Computed values

HZO (HfZrO4) (space group Pc), pair made of a substitutional Y impurity at the Zr site and a substitutional Ta impurity at the Hf site, ordered arrangement of the alloy atoms
functional: HSE06
remark: some electrons of Ta_Hf–Y_Zr(-4) may be the host's own; some electrons of Ta_Hf–Y_Zr(-5) may be the host's own; Ta_Hf–Y_Zr(-5) may not be converged
E(4-/5-) - E_VBM: 5.51 eV
E_CBM - E(4-/5-): 0.07 eV

monoclinic V2WO8 (space group Cm), W antisite on the vanadium site, 2a (0.38, 0, 0.21)
functional: HSE06
remark: further charges may be stable
E(+/0) - E_VBM: 2.37 eV
E_CBM - E(+/0): 0.29 eV

monoclinic hafnium oxide (space group P21/c), pair made of a substitutional Sr impurity at the Hf site and a substitutional C impurity at the O site
functional: PBE0
E(-/2-) - E_VBM: 4.04 eV
E(2-/3-) - E_VBM: 4.36 eV
E(3-/4-) - E_VBM: 4.62 eV

theta-Al2O3 (space group C2/m), Hf on Al's site
functional: HSE06
E(+/0) - E_VBM: 5.65 eV
E_CBM - E(+/0): 0.91 eV
E(0/-) - E_VBM: 5.82 eV
E_CBM - E(0/-): 0.75 eV

beta-germanium disulfide (space group P21/c), substitutional Sb impurity at the Ge site, crystallographic site 4e, x/a = 0.34, y/b = 0.5, z/c = 0.7
functional: HSE06
E(+/0) - E_VBM: 1.79 eV
E_CBM - E(+/0): 1.68 eV
E(0/-) - E_VBM: 2.15 eV
E_CBM - E(0/-): 1.32 eV

monoclinic GeSiS3 (space group P21/c), substitutional F impurity at the S site, crystallographic site 4e, x/a = 0.05, y/b = 0.66, z/c = 0.9
functional: HSE06
E(+/-) - E_VBM: 2.09 eV
E_CBM - E(+/-): 0.81 eV

zinc-blende aluminum arsenide, pair made of an Al-site vacancy and a substitutional C impurity at the As site
functional: r2SCAN
remark: C_As–v_Al(0) can rearrange into a lower defect; C_As–v_Al can rearrange into a lower defect
E(0/-) - E_VBM: 0.14 eV

tetragonal magnesium germanium nitride (MgGeN2) (space group I-42d), substitutional C impurity at the N site
functional: HSE06
E(3+/+) - E_VBM: 0.50 eV
E_CBM - E(3+/+): 3.46 eV
E(+/0) - E_VBM: 0.51 eV
E_CBM - E(+/0): 3.45 eV
E(0/-) - E_VBM: 2.01 eV
E_CBM - E(0/-): 1.95 eV